Computed values

## chalcopyrite magnesium germanium diphosphide, face: (0 0 1)
DFT-r2SCAN results
surface energy of the most stable (001) termination: 0.779 J/m²